- SrMgSbF (space group P4/nmm): DFT-r2SCAN linear pressure coefficient of Eg -9.0 meV/GPa, calculated derivative of the band gap with respect to ln V 0.41 eV, calculated change in the smallest direct energy gap per unit volumetric strain 0.54 eV, bulk modulus of elasticity 45.4 GPa
- BaGe2S5 (space group Fd-3m): r2SCAN+rVV10 linear pressure coefficient of Eg -47.3 meV/GPa, calculated derivative of the band gap with respect to ln V 1.60 eV, calculated change in the smallest direct energy gap per unit volumetric strain 1.60 eV, bulk modulus of elasticity 33.8 GPa
- NaLi3GeO4 (space group I41/a): DFT-r2SCAN linear pressure coefficient of Eg 50.3 meV/GPa, calculated derivative of the band gap with respect to ln V -3.26 eV, calculated change in the smallest direct energy gap per unit volumetric strain -3.26 eV, bulk modulus of elasticity 64.9 GPa
- SrMg2CrN4 (space group Pmn21): DFT-r2SCAN linear pressure coefficient of Eg 18.5 meV/GPa, calculated derivative of the band gap with respect to ln V -1.97 eV, calculated change in the smallest direct energy gap per unit volumetric strain -1.44 eV, bulk modulus of elasticity 106 GPa
- CaC2-type BaC2: DFT-r2SCAN linear pressure coefficient of Eg -70.3 meV/GPa, calculated derivative of the band gap with respect to ln V 3.03 eV, calculated change in the smallest direct energy gap per unit volumetric strain 1.80 eV, bulk modulus of elasticity 43.2 GPa
- Ba6SSe5 (space group C2/m): r2SCAN+rVV10 linear pressure coefficient of Eg -38.0 meV/GPa, calculated derivative of the band gap with respect to ln V 1.58 eV, calculated change in the smallest direct energy gap per unit volumetric strain 2.03 eV, bulk modulus of elasticity 41.6 GPa
- C16H20Cu2MgN2O22 (space group P-1): r2SCAN+rVV10 linear pressure coefficient of Eg -7.9 meV/GPa, calculated derivative of the band gap with respect to ln V 0.19 eV, calculated change in the smallest direct energy gap per unit volumetric strain 0.10 eV, bulk modulus of elasticity 23.9 GPa
- C2Cs2O4 (space group P2_1/c): DFT-r2SCAN linear pressure coefficient of Eg -31.1 meV/GPa, calculated derivative of the band gap with respect to ln V 0.73 eV, calculated change in the smallest direct energy gap per unit volumetric strain 0.58 eV, bulk modulus of elasticity 23.5 GPa